Simulation summary

Mg3Pd3Al (R-3m)
functional: r2SCAN
interband part of Im ε(ω) at a photon energy of 3 eV: 7.1
interband part of Im ε(ω) at a photon energy of 5 eV: 4.4

HfO2 (Pca21), La on Hf's site next to Ta on Hf's site
functional: r2SCAN
remark: some electrons of La_Hf–Ta_Hf(-5) may be the host's own; La_Hf–Ta_Hf(-5) may not be converged; some electrons of Ta_Hf(-4) may be the host's own
binding energy for La_Hf⁻ + Ta_Hf⁴⁻ -> (La_Hf-Ta_Hf)⁵⁻ (positive = bound): -0.19 eV

bismuth telluride (#167)
functional: PBEsol
min. optical phonon freq. at Γ (imag. as negative): 10.66 1/cm

IrCuIn₄ (#123)
functional: HSE06
min. optical phonon freq. at Γ (imag. as negative): 77.05 1/cm

Ti₃Ni₂Rh (#10)
functional: r2SCAN
product of resistivity and electron mean free path along the least favourable axis: 15.6 ×10⁻¹⁶ Ω m²

Ca3LaO4 (R-3m)
functional: r2SCAN
width of the transparency window above the lowest plasmon: 0.17 eV
width of the hyperbolic energy window: 1.22 eV
chroma C*: 35
L*: 49
color coordinate a*: -10
b* value: 34

U2Np3O10 (P-1)
functional: r²SCAN+U
U-projected spin moment magnitude from a calculation with spin-orbit coupling: 1.57 μB
Np-projected spin moment magnitude from a calculation with spin-orbit coupling: 2.55 μB
total spin magnetization with SOC: 12.41 μB per formula unit

EuCl₃·6H₂O (#13)
functional: r²SCAN+rVV10 shifted to the HSE06 gap
direct absorption onset at α = 1 μm⁻¹: 3.09 eV
calculated absorption onset relative to the band gap: 0.04 eV
direct absorption onset at α = 10 μm⁻¹: 3.19 eV
direct absorption coefficient at 589 nm: 0.00 per μm
ideal solar cell efficiency η (thickness L = 0.5 μm, direct absorption): 3.5 %